Crystal	Space group	Method	Eg (r2SCAN+SOC) [eV]	experimental value
monoclinic CH6N5NaO3	#15	r2SCAN + SOC	3.94	-
trigonal KTlCr2O8	#147	r2SCAN + SOC	2.41	-
rhombohedral TlAc(PO4)2	#148	r2SCAN + SOC	3.42	-
monoclinic Cs2SrCd2O4	#12	r2SCAN + SOC	1.94	-
Cs3(SeO4)F	I4/mcm	r2SCAN + SOC	5.03	-
monoclinic C10H10Cl4OTi2	#14	r2SCAN + SOC	2.45	-
orthorhombic MgGaF5	#71	r2SCAN + SOC	6.59	-
tetragonal AgCuCdSiTe4	#82	r2SCAN + SOC	0.50	-
Na4CaP2	R-3m	r2SCAN + SOC	1.49	-
BaLaCuTeSe2	Cmcm	r2SCAN + SOC	1.19	-
monoclinic Cs2ZrGe2O7	#15	r2SCAN + SOC	4.68	-
tetragonal RbZn4AsP2	#123	r2SCAN + SOC	0.52	-
orthorhombic Pt3V2Se8	#55	r2SCAN + SOC	0.46	-
rock-salt ScN	Fm-3m	r2SCAN + SOC	0.32	band gap = 0.9 eV
NaAlTe2	I-42d	r2SCAN + SOC	2.72	-
Ca4CrN4	Pnma	r2SCAN + SOC	1.43	-
alpha-CsPbI3	Pm-3m	r2SCAN + SOC	0.29	-
Tl2CdBr2Cl2	Ama2	r2SCAN + SOC	2.89	-
monoclinic LaAlTe2	#6	r2SCAN + SOC	0.47	-
C11H11NO5Zn	P21	r2SCAN + SOC	4.11	-
tetragonal CdZrWO6	#102	r2SCAN + SOC	2.72	-
CdIn4Sb4Se	R3m	r2SCAN + SOC	0.00	-
monoclinic Na2SeO3	#14	r2SCAN + SOC	4.74	-
trigonal Ba3MgSb2O9	#164	r2SCAN + SOC	1.50	-